B1 GdN; SevenNet-l3i5 (machine-learned potential); unit-cell volume (Z = 4): 124.1 Å³; volume per atom: 15.52 Å³